We ran HSE06 hybrid DFT on BiMg2AlO6 [R3] and found that its E_f is -2.16 eV/atom.